When Cu2AgSbSe4 (I-42m) (for T = 300 K) is calculated with DFT (r2SCAN), the lattice thermal conductivity is 1.2 W/(m K), the isotopically pure lattice thermal conductivity is 1.2 W/(m K), the lattice thermal conductivity in 100 nm grains is 0.85 W/(m K), the lattice thermal diffusivity is 0.74 mm²/s, the isochoric heat capacity is 1.65 MJ/(m³ K) and the heat capacity weighted anharmonic linewidth percent of frequency is 6.8.

When NiV2O10P2 (P21/c) (for T = 600 K) is calculated with r2SCAN+U, the lattice thermal conductivity is 3.1 W/(m K), the isotopically pure lattice thermal conductivity is 3.1 W/(m K), the lattice thermal conductivity in 100 nm grains is 2.6 W/(m K), the lattice thermal diffusivity is 0.98 mm²/s, the isochoric heat capacity is 3.19 MJ/(m³ K) and the heat capacity weighted anharmonic linewidth percent of frequency is 3.3.

When HfFeIrAl (F-43m) (at 600 K) is calculated with DFT (r2SCAN), the lattice thermal conductivity is 12 W/(m K), the isotopically pure lattice thermal conductivity is 12 W/(m K), the lattice thermal conductivity in 100 nm grains is 7.2 W/(m K), the lattice thermal diffusivity is 4.2 mm²/s, the isochoric heat capacity is 2.79 MJ/(m³ K) and the heat capacity weighted anharmonic linewidth percent of frequency is 0.68.

When SrHf(BO3)2 (R-3) (at 600 K) is calculated with DFT (r2SCAN), the lattice thermal conductivity is 2.6 W/(m K), the isotopically pure lattice thermal conductivity is 2.6 W/(m K), the lattice thermal conductivity in 100 nm grains is 2.2 W/(m K), the lattice thermal diffusivity is 0.90 mm²/s, the isochoric heat capacity is 2.91 MJ/(m³ K) and the heat capacity weighted anharmonic linewidth percent of frequency is 4.4.

When B8O (Cm) (for T = 300 K) is calculated with DFT (r2SCAN), the lattice thermal conductivity is 110 W/(m K), the isotopically pure lattice thermal conductivity is 120 W/(m K), the lattice thermal conductivity in 100 nm grains is 29 W/(m K), the lattice thermal diffusivity is 48 mm²/s, the isochoric heat capacity is 2.35 MJ/(m³ K) and the heat capacity weighted anharmonic linewidth percent of frequency is 0.15.

We ran r2SCAN+U on CrNbO4 (I41md) (at 600 K) and found that its lattice thermal conductivity is 4.7 W/(m K), its isotopically pure lattice thermal conductivity is 4.7 W/(m K), its lattice thermal conductivity in 100 nm grains is 3.8 W/(m K), its lattice thermal diffusivity is 1.3 mm²/s, its isochoric heat capacity is 3.49 MJ/(m³ K) and its heat capacity weighted anharmonic linewidth percent of frequency is 4.9.

We ran DFT (r2SCAN) on AgMgRhF6 (P-31c) (at 600 K) and found that its lattice thermal conductivity is 1.2 W/(m K), its isotopically pure lattice thermal conductivity is 1.2 W/(m K), its lattice thermal conductivity in 100 nm grains is 1.1 W/(m K), its lattice thermal diffusivity is 0.42 mm²/s, its isochoric heat capacity is 2.85 MJ/(m³ K) and its heat capacity weighted anharmonic linewidth percent of frequency is 6.3.

When LaBa2SbO6 (R-3) (for T = 300 K) is calculated with DFT (r2SCAN), the lattice thermal conductivity (a) is 1.1 W/(m K), the lattice thermal conductivity (b) is 1.1 W/(m K) and the lattice thermal conductivity (c) is 1.2 W/(m K).

We ran DFT (r2SCAN) on the lanthanum cadmium aluminum sulfide La3CdAlS7 (P63) (for T = 600 K) and found that its lattice thermal conductivity is 0.95 W/(m K), its isotopically pure lattice thermal conductivity is 0.95 W/(m K), its lattice thermal conductivity in 100 nm grains is 0.80 W/(m K), its lattice thermal diffusivity is 0.55 mm²/s, its isochoric heat capacity is 1.72 MJ/(m³ K) and its heat capacity weighted anharmonic linewidth percent of frequency is 6.0.

We ran DFT (r2SCAN) on the nickel aluminum sulfide NiAlS2 (I212121) (for T = 600 K) and found that its lattice thermal conductivity is 1.9 W/(m K), its isotopically pure lattice thermal conductivity is 1.9 W/(m K), its lattice thermal conductivity in 100 nm grains is 1.4 W/(m K), its lattice thermal diffusivity is 0.83 mm²/s, its isochoric heat capacity is 2.24 MJ/(m³ K) and its heat capacity weighted anharmonic linewidth percent of frequency is 4.9.

When La3BS6 (Cmc21) (for T = 600 K) is calculated with DFT (r2SCAN), the lattice thermal conductivity (a) is 1.2 W/(m K), the lattice thermal conductivity (b) is 1.0 W/(m K) and the lattice thermal conductivity (c) is 1.5 W/(m K).

We ran DFT (r2SCAN) on the magnesium cadmium oxide MgCd2O3 (P-3m1) (for T = 300 K) and found that its lattice thermal conductivity is 6.4 W/(m K), its isotopically pure lattice thermal conductivity is 6.5 W/(m K), its lattice thermal conductivity in 100 nm grains is 4.7 W/(m K), its lattice thermal diffusivity is 2.1 mm²/s, its isochoric heat capacity is 2.99 MJ/(m³ K) and its heat capacity weighted anharmonic linewidth percent of frequency is 3.5.

We ran DFT (r2SCAN) on the barium indium oxide BaIn2O4 (Pnma) (for T = 600 K) and found that its lattice thermal conductivity (a) is 2.7 W/(m K), its lattice thermal conductivity (b) is 4.5 W/(m K) and its lattice thermal conductivity (c) is 2.2 W/(m K).

We ran DFT (r2SCAN) on the calcium tin nitride CaSnN2 (R-3m) (for T = 600 K) and found that its lattice thermal conductivity is 7.6 W/(m K), its isotopically pure lattice thermal conductivity is 7.7 W/(m K), its lattice thermal conductivity in 100 nm grains is 5.8 W/(m K), its lattice thermal diffusivity is 2.5 mm²/s, its isochoric heat capacity is 2.98 MJ/(m³ K) and its heat capacity weighted anharmonic linewidth percent of frequency is 4.0.

When Sr3BO3As (P63/mmc) (for T = 300 K) is calculated with DFT (r2SCAN), the lattice thermal conductivity (a) is 3.0 W/(m K), the lattice thermal conductivity (b) is 3.0 W/(m K) and the lattice thermal conductivity (c) is 2.6 W/(m K).

When the calcium copper oxide CaCu2O4 (I41/a) (for T = 600 K) is calculated with DFT (r2SCAN), the lattice thermal conductivity is 7.8 W/(m K), the isotopically pure lattice thermal conductivity is 7.8 W/(m K), the lattice thermal conductivity in 100 nm grains is 5.7 W/(m K), the lattice thermal diffusivity is 2.2 mm²/s, the isochoric heat capacity is 3.50 MJ/(m³ K) and the heat capacity weighted anharmonic linewidth percent of frequency is 2.2.